First-principles data

When a (001) slab of CsBi2Br7 [#2] (Br termination above Br and Bi, from the bulk band edges) is calculated with HSE, the CBM depth below vacuum is 3.97 eV.
We ran r2SCAN+U+rVV10 on TlCo2SnCl8 [#148] and found that its average net Bader charge per Tl atom is 0.82 e, its average net Bader charge per Co atom is 1.21 e, its average net Bader charge per Sn atom is 1.71 e and its average net Bader charge per Cl atom is -0.62 e.
When CsK2MnCl6 [#14] is calculated with r2SCAN+U+rVV10, the energy above the convex hull is 63 meV atom⁻¹ and the mass density is 2.68 g/cc.
When free holes in BaLaCuSe3 [#63] is calculated with r2SCAN with spin–orbit coupling, the peak thermoelectric power factor per relaxation time at 300 K is 6.0 ×10¹⁰ W/(m K² s), the peak thermoelectric power factor per relaxation time at 600 K is 16 ×10¹⁰ W/(m K² s) and the peak thermoelectric power factor per relaxation time at 900 K is 26 ×10¹⁰ W/(m K² s).
When the Sb_Y + Y_Sb antisite pair in rock-salt yttrium monoantimonide [#225] (charge: 0) is calculated with r2SCAN+rVV10, the formation energy of a close antisite pair is 7.33 eV.
When LaTa7O19 [P-6c2] is calculated with HSE, the ΔH_f is -3.06 eV per atom.
We ran r2SCAN with spin–orbit coupling on Sc4CoCu2 [#65] and found that its Co orbital magnetic moment (spin quantization axis along a) is 0.043 μB.
When CdZnO2 [#33] is calculated with r2SCAN+rVV10, the bulk elastic modulus is 131 GPa.
When GaSe [C2/m] is calculated with r2SCAN+rVV10, the 4s orbital population per Ga atom (occupied states) is 1.1, the normalized first moment of the occupied Ga 4s projected density of states about the VBM is -6.74 eV, the 4p orbital population per Ga atom (occupied states) is 1.7, the 4p orbital population per Se atom (occupied states) is 4.4 and the normalized first moment of the occupied Se 4p projected density of states about the VBM is -3.18 eV.
We ran r2SCAN+rVV10 on Cs5As2Br2 [#64] and found that its density-of-states mass of conduction electrons is 3.7 m_e, its effective conduction band density of states (300 K) is 1.8e+20 cm^-3, its energy difference from the first conduction band to the next with the same spin is 0.00 eV, its density of states effective mass of holes is 13 m_e, its effective density of states for holes at T = 300 K is 1.2e+21 cm^-3 and its energy separation to the next valence band of the same spin is 0.00 eV.
When Sc2TiPt3 [#71] is calculated with r²SCAN, the C11 is 194 GPa, the C12 is 125 GPa, the C13 is 116 GPa, the C22 is 233 GPa, the C23 is 141 GPa and the C33 is 228 GPa.
We ran r²SCAN on HfNiRuZn [#47] and found that its EFG tensor eigenvalue V_zz for Zn is -3.03 ×10²¹ V/m², its asymmetry parameter of the electric field gradient at Zn is 0.65, its magnitude of the Zn quadrupole coupling constant is 8.93 MHz and its Zn NQR frequency ν_NQR (highest line) is 2.50 MHz.
When Mg2RhIrO8 [Cmmm] (at 600 K) is calculated with r²SCAN, the median phonon MFP for thermal transport is 22 nm, the median speed of heat-carrying phonons is 3.5 km/s and the median lifetime of heat-carrying phonons is 5.4 ps.
We ran HSE06 with spin–orbit coupling on free carriers (electrons) in La4N2S3 [#12] and found that its peak thermoelectric power factor per relaxation time at 300 K is 8.2 ×10¹⁰ W/(m K² s), its peak thermoelectric power factor per relaxation time at 600 K is 17 ×10¹⁰ W/(m K² s) and its peak thermoelectric power factor per relaxation time at 900 K is 24 ×10¹⁰ W/(m K² s).
We ran r2SCAN with HSE06 band edges on a Ga vacancy defect (Vac_Ga) in GaAlP2 [#122] (in the growth that favours it most) (remark: further charges may be stable) and found that its energy of defect formation with the Fermi level at the gap centre is 3.54 eV.
We ran r²SCAN on Ti3CrAl2 [Cmmm] and found that its C11 is 257 GPa, its C12 is 48.2 GPa, its C13 is 113 GPa, its C22 is 265 GPa, its C23 is 112 GPa and its C33 is 184 GPa.
When LaSF (lanthanum sulfofluoride) [#194] is calculated with r²SCAN, the density-of-states mass of conduction electrons is 3.0 m_e, the effective conduction band density of states (300 K) is 1.3e+20 cm^-3, the energy separation to the next conduction band is 0.00 eV, the hole effective mass m_p* is 1.4 m_e, the density of states effective mass of holes is 4.7 m_e and the effective density of states for holes at T = 300 K is 2.6e+20 cm^-3.
We ran r²SCAN on NaBiSn2S4 [Fmm2] and found that its density of states at the Fermi level with spin-orbit coupling is 0.06 per eV per atom.
We ran HSE12s+SOC on Zr4C2AsSe [#187] and found that its near-Fermi-level density of states (DOS, window half-width ≈ 0.2 eV) is 0.325 states/eV per atom.
When Ba2Ni3F10 [#12] (at 300 K) is calculated with r2SCAN+U, the κ_ph ∥ a is 1.5 W/m·K, the phonon thermal conductivity along b is 1.6 W/m·K and the lattice thermal conductivity κ_l in the c direction is 1.3 W/m·K.
When LaSeCl [#59] is calculated with B3PW91, the calculated band-gap energy is 3.69 eV.
When Li on the Mg site (Li_Mg) in Mg4HgS5 [#160] (site 3a at 0 0 0) is calculated with r2SCAN with HSE06 band edges, the (0/-) level relative to the valence band maximum is 0.38 eV and the (0/-) level's depth below the conduction band minimum is 1.90 eV.
When C4H6CoN14 [#2] is calculated with r2SCAN+rVV10, the d_NN(C–H) is 1.08 Å, the closest N–N contact distance is 1.17 Å, the d_NN(C–N) is 1.32 Å and the d_NN(Co–N) is 2.08 Å.
We ran r²SCAN on HfTiFe [Imma] and found that its mean imaginary part of the interband dielectric function from 800 to 2500 nm is 45.
We ran SevenNet-0 (machine-learned potential) on MgLaScCd [#216] (-1% uniaxial strain along [100]) and found that its frequency of the lowest Γ-point optical mode (negative values denote imaginary frequencies) is 78.39 cm^-1.
We ran r²SCAN on the (10-11) surface of Sr5V3O13 [P-6] (remark: may be polar) and found that its surface formation energy is 0.74 J/m^2.
When a neutral Li interstitial in GaAl7P8 [P3m1] (48-atom cell, from the pure elements) is calculated with r2SCAN+D3(BJ)-ATM, the defect formation enthalpy ΔH_f is 0.70 eV.
When free carriers (electrons) in Ba2WO5 [#62] is calculated with r2SCAN with spin–orbit coupling, the Seebeck coefficient at 900 K and a carrier concentration of 1e+18 cm⁻³ is -739 μV/K, the Seebeck coefficient at 900 K and a carrier concentration of 1e+19 cm⁻³ is -541 μV/K, the Seebeck coefficient at 900 K and a carrier concentration of 1e+20 cm⁻³ is -342 μV/K and the Seebeck coefficient at 900 K and a carrier concentration of 1e+21 cm⁻³ is -135 μV/K.
We ran r²SCAN on NaCuZrS3 [#63] and found that its max. polar LO freq. is 341 cm^-1.
We ran r2SCAN with HSE06 band edges on La vacancy in RbLaW2O8 [C2/m] (remark: further charges may be stable) and found that its ZPL energy for electron capture by the -2 charge state is 3.48 eV, its lattice relaxation energy for electron capture by the -2 charge state is 1.32 eV, its average phonon energy for electron capture in charge state -2 is 60 meV, its lower bound on the Huang–Rhys factor S for electron capture in charge state -2 is 22.0, its classical barrier for nonradiative electron capture in the -2 charge state is 0.88 eV and its photoluminescence peak energy for radiative recombination of a conduction-band electron with the defect in charge state -2 is 2.16 eV.
When Mn10Ge3Si3 [P-62m] is calculated with r²SCAN, the J_s is 1.60 T and the degree of spin polarisation at the Fermi energy is -14 %.
When CuGa5Te8 [#111] is calculated with r2SCAN+rVV10, the calculated direct band gap is 0.55 eV and the calculated electronic band gap E_g with SOC included is 0.36 eV.